DFT results

MACE-MPA-0 (machine-learned potential) run on BaCa2LaAu in P4/mmm finished: minimum optical phonon frequency ω_min at the Γ point (imaginary modes negative) = 21.29 cm-1
r2SCAN+D3(BJ) run on C2KS2 in I4/mmm finished: minimum optical phonon frequency ω_min at the Γ point (imaginary modes negative) = 57.60 cm-1, average high-frequency dielectric constant = 3.643, n∞ (orientational average) = 1.909, birefringence Δn (ne − no) = -0.491